First-principles data

When zircon-type LaPO₄ is calculated with DFT (PBEsol), the volume of the conventional unit cell (24 atoms) is 326.0 Å³.
When D011 NiAl₃ is calculated with DFT (PBEsol), the volume of the conventional unit cell (16 atoms) is 229.8 Å³.
We ran HSE06 hybrid DFT on SrMgBeN₂ (P-1) and found that its volume of the conventional unit cell (10 atoms) is 130.7 Å³.
We ran AM05 on La₃Se₄ (I-43d) and found that its volume of the conventional unit cell is 719.6 Å³ and its number of atoms in the cell is 28.
When NiAuSn₈ (C222) is calculated with DFT (PBEsol), the volume of the conventional unit cell (Z = 2) is 469.7 Å³.
We ran r2SCAN+U on Li₅CrF₈ (Cmmm) and found that its volume of the conventional unit cell (28 atoms) is 273.6 Å³.
We ran r2SCAN meta-GGA on Li2CaCrO4 (I-42m) and found that its volume of the conventional unit cell is 172.5 Å³ and its number of formula units Z is 2.
When ScRh2NiB (P4/mmm) is calculated with PET-OMat-S (machine-learned potential), the volume of the conventional unit cell is 66.26 Å³ and the number of atoms in the cell is 5.
When Fr₅PdO₂Se (P4/mmm) is calculated with r2SCAN+rVV10, the volume of the conventional unit cell (Z = 1) is 344.5 Å³.
When zinc-blende InAs is calculated with DFT-LDA, the volume of the conventional unit cell is 222.8 Å³ and the number of atoms in the cell is 8.
We ran r2SCAN meta-GGA on SrCaPb₂Ti₄O₁₂ (I4/mmm) and found that its volume of the conventional unit cell is 477.4 Å³ and its number of formula units Z is 2.
We ran r2SCAN meta-GGA on Li₃AuO (Pm-3m) and found that its volume of the conventional unit cell is 60.12 Å³, its number of formula units Z is 1 and its volume per atom is 12.02 Å³.